- Ba2NbO9P2F (No. 1): r2SCAN cell volume (15 atoms) 256.6 Å³
- SnAl3Fe2 (No. 227): BEEF-vdW unit cell volume 1449 Å³, number of formula units Z 16
- Sc6Mg5Tl (Cmmm): r2SCAN cell volume (24 atoms) 552.2 Å³, volume per atom 23.01 Å³
- CrTiPb2O6 (No. 123): PBE volume of the conventional unit cell 120.9 Å³, number of atoms in the cell 10, volume per atom 12.09 Å³
- TcSi2 (No. 139): r2SCAN cell volume V (Z = 2) 77.40 Å³, volume per atom 12.90 Å³
- V4Fe5Al (P4/mmm): r2SCAN (remark: doubtful) volume of the unit cell 119.9 Å³, number of formula units Z 1, volume per atom 11.99 Å³
- ordered Nb3Al0.5In0.5 (No. 200): PBEsol unit cell volume 140.6 Å³, number of atoms in the cell 8, volume per atom 17.58 Å³
- NbCo4Ga (F-43m): PET-OMat-S (machine-learned potential) volume of the unit cell 293.3 Å³, number of formula units Z 4
- BeZn3S4 (No. 121): r2SCAN unit cell volume (Z = 2) 291.0 Å³, volume per atom 18.19 Å³
- Sn2GeCuSe4 (Pm): r2SCAN+rVV10 volume of the conventional unit cell (8 atoms) 196.3 Å³
- nickel (Ni) (No. 139): r2SCAN+rVV10 cell volume V 21.07 Å³, number of atoms in the cell 2
- Zn5MgTe6 (No. 156): MACE-MPA-0+D3(BJ) (machine-learned potential) unit cell volume (Z = 1) 353.4 Å³
- WTl2Cl6 (No. 139): r2SCAN+U+rVV10 volume of the conventional unit cell 470.0 Å³, number of atoms in the cell 18
- (P3N3Cl6)(Cl2) (P1): r2SCAN+D4 cell volume 349.6 Å³, number of formula units Z 1, volume per atom 24.97 Å³
- Ga3Cs3Sb2AsH3 (No. 146): optB88-vdW conventional cell volume (hexagonal axes, 36 atoms) 995.9 Å³
- AgDy3C (No. 221): r2SCAN+rVV10 unit-cell volume (5 atoms) 114.5 Å³, volume per atom 22.91 Å³
- MgScGe (No. 194): PBE volume of the unit cell (6 atoms) 115.4 Å³
- Y3CuO6 (P2/m): MS-PBEl unit cell volume (Z = 1) 129.5 Å³
- CsCoFeO4 (P31c): r2SCAN+U unit cell volume 255.6 Å³, number of atoms in the cell 14, volume per atom 18.26 Å³
- antifluorite magnesium methanide: PBEsol cell volume (Z = 4) 159.5 Å³
- MoSTe (No. 164): SevenNet-0+D3(BJ) (machine-learned potential) unit cell volume (Z = 2) 120.2 Å³
- CuRh2Ta (No. 225): PBEsol unit-cell volume (16 atoms) 223.6 Å³
- Hg2CsF6 (No. 123): r2SCAN unit-cell volume (9 atoms) 175.1 Å³
- Mn2LuSi2 (No. 139): r2SCAN unit cell volume (Z = 2) 152.0 Å³
- SnSi4Ge2C (No. 8): HISS unit-cell volume (16 atoms) 302.2 Å³
- Zn4SeSTe2 (Aem2): Stillinger-Weber (force field) volume of the unit cell 795.1 Å³, number of formula units Z 4
- Cu4Zn (I4/m): PBE cell volume V 124.0 Å³, number of atoms in the cell 10
- CaZnGe (Pnma): HSE06 unit-cell volume (Z = 4) 248.8 Å³
- Al6PSb5 (No. 6): r2SCAN conventional cell volume (Z = 1) 334.3 Å³, volume per atom 27.86 Å³
- Ag2SiTe3 (No. 44): HSE06 unit-cell volume 367.6 Å³, number of formula units Z 2
- Ag3Cs3As2 (No. 166): PET-MAD-S 1.6+D3(BJ) (machine-learned potential) unit cell volume (hexagonal axes, Z = 3) 773.4 Å³
- ScLu3S4 (No. 221): MACE-MPA-0 (machine-learned potential) volume of the conventional unit cell (Z = 1) 154.0 Å³